hexagonal DyCuGe in No. 186 by rev-vdW-DF2 -> unit-cell volume 111.6 Å³, number of atoms in the cell 6
orthorhombic TiMo in No. 67 by PET-MAD-S 1.6 (machine-learned potential) -> unit-cell volume (Z = 4) 130.0 Å³, volume per atom 16.25 Å³
W3Zn in Pm-3n by BEEF-vdW -> unit-cell volume (8 atoms) 124.7 Å³
tetragonal Mg2SnGeAs4 in No. 82 by r²SCAN+rVV10 -> unit-cell volume 413.4 Å³, number of atoms in the cell 16
Pd4Ni in I4/mmm by GGA-PBEsol -> unit-cell volume (Z = 2) 138.0 Å³
tetragonal Ag8Al in No. 139 by MACE-MPA-0 (machine-learned potential) -> unit-cell volume (18 atoms) 318.0 Å³
CdHfZn in I4mm by PET-OMat-S (machine-learned potential) -> unit-cell volume 115.2 Å³, number of formula units Z 2, volume per atom 19.20 Å³
Ta3Sn in Pm-3n by GGA-PBEsol -> unit-cell volume 145.8 Å³, number of formula units Z 2
cubic MoNiAl2 in No. 225 by GGA-PBEsol -> unit-cell volume 213.7 Å³, number of atoms in the cell 16
orthorhombic Ti3TaW4 in No. 35 by r²SCAN -> unit-cell volume 260.6 Å³, number of formula units Z 2
tetragonal ErAgTe2 in No. 113 by HSE06+D3 -> unit-cell volume 217.5 Å³, number of atoms in the cell 8
wurtzite AlP in P63mc by GGA-PBE -> unit-cell volume 83.54 Å³, number of formula units Z 2
cubic K2SiCl6 in No. 225 by HSE06 -> unit-cell volume (Z = 4) 937.6 Å³, volume per atom 26.04 Å³
rhombohedral ZrSnO3 in No. 148 by HSE06+D3 -> unit-cell volume (hexagonal axes, 30 atoms) 498.3 Å³
orthorhombic NbFe6Ge6 in No. 71 by r²SCAN -> unit-cell volume 354.9 Å³, number of atoms in the cell 26
rhombohedral Sr2CuO2Cl in No. 166 by r²SCAN -> unit-cell volume (hexagonal axes, 18 atoms) 382.7 Å³
PSeBr in P21/c by r²SCAN+rVV10 -> unit-cell volume 330.8 Å³, number of atoms in the cell 12
monoclinic lead(II) metavanadate in No. 12 by vdW-DF2 -> unit-cell volume 293.1 Å³, number of atoms in the cell 18, volume per atom 16.28 Å³
trigonal Al3PAs2 in No. 156 by PBE+D3(BJ) -> unit-cell volume 131.7 Å³, number of formula units Z 1, volume per atom 21.95 Å³
hexagonal ScV2B6 in No. 191 by r²SCAN -> unit-cell volume 75.61 Å³, number of atoms in the cell 9, volume per atom 8.401 Å³
orthorhombic TiV2C2 in No. 71 by r²SCAN -> unit-cell volume (10 atoms) 110.5 Å³
Ca2RhAgN in P4/mmm by HSE06 -> unit-cell volume (Z = 1) 96.98 Å³
monoclinic Mg6CrWN8 in No. 8 by GGA-PBEsol -> unit-cell volume (32 atoms) 381.2 Å³
orthorhombic TlAuS in No. 63 by r²SCAN+rVV10 -> unit-cell volume 312.5 Å³, number of atoms in the cell 12, volume per atom 26.04 Å³